Computed values

1. Li3SbO4 [P2/c], Sb on Li's site, site 2e at 0 0.07 0.25: r2SCAN with HSE06 band edges (remark: further charges may be stable) (4+/2+) charge transition level above the VBM 2.38 eV, (4+/2+) charge transition level below the CBM 2.76 eV
2. triclinic K₂Au₂SnS₄ [P1̄, #2], tin-site antimony: HSE06 (+/0) charge transition level above the VBM 1.67 eV, (+/0) charge transition level below the CBM 0.99 eV, (0/-) charge transition level above the VBM 1.86 eV, (0/-) charge transition level below the CBM 0.81 eV
3. cubic Mg₃P₂, interstitial hydrogen: r2SCAN with HSE06 band edges (+/-) charge transition level above the VBM 1.44 eV, (+/-) charge transition level below the CBM 0.80 eV
4. monoclinic K₂ThSeS₂ [C2/m, #12], thorium-on-potassium antisite, Wyck. 2d, x/a = 0, y/b = 0.5, z/c = 0.5: HSE06 (0/-) charge transition level above the VBM 3.56 eV, (0/-) charge transition level below the CBM 0.10 eV
5. orthorhombic AgAlO₂ [Pna2₁, #33], aluminum-site silicon: r2SCAN with HSE06 band edges (remark: further charges may be stable) (+/0) charge transition level above the VBM 2.32 eV, (+/0) charge transition level below the CBM 0.07 eV
6. tetragonal ordered InAs₀.₅P₀.₅ [P4̄m2, #115], native arsenic interstitial: r2SCAN+rVV10 with HSE06 band edges (+/0) charge transition level above the VBM 0.73 eV, (+/0) charge transition level below the CBM 0.15 eV
7. BiRhSe [P213], P on Se's site: r2SCAN with HSE06 band edges (0/-) charge transition level above the VBM 0.00 eV, (0/-) charge transition level below the CBM 0.70 eV
8. trigonal BaZnO₂ [P3₁21, #152], zinc vacancy defect: r2SCAN with HSE06 band edges (remark: further charges may be stable) (2+/+) charge transition level above the VBM 0.35 eV, (2+/+) charge transition level below the CBM 3.58 eV, (-/2-) charge transition level above the VBM 1.41 eV, (-/2-) charge transition level below the CBM 2.53 eV
9. cubic WN₂ [Fd3̄m, #227], nitrogen-site oxygen: r2SCAN with HSE06 band edges (remark: further charges may be stable) (+/0) charge transition level above the VBM 1.37 eV, (+/0) charge transition level below the CBM 0.00 eV
10. orthorhombic Ba(OH)Br [Pnma, #62], native hydrogen interstitial: HSE06 (+/-) charge transition level above the VBM 4.23 eV, (+/-) charge transition level below the CBM 1.52 eV
11. Cu2CdGeSe3S [Cm], Cd vacancy: HSE06 (0/-) charge transition level above the VBM 0.04 eV, (0/-) charge transition level below the CBM 0.98 eV, (-/2-) charge transition level above the VBM 0.17 eV, (-/2-) charge transition level below the CBM 0.85 eV
12. O₆₀Ga₄₀ glass, oxygen-site hydrogen, site-averaged: HSE06 (remark: this method failed its lab check; a learned potential made the glass) (0/-) charge transition level above the VBM 3.24 eV, (0/-) charge transition level below the CBM 0.52 eV, (+/-) charge transition level above the VBM 3.76 eV, (+/-) charge transition level below the CBM -0.01 eV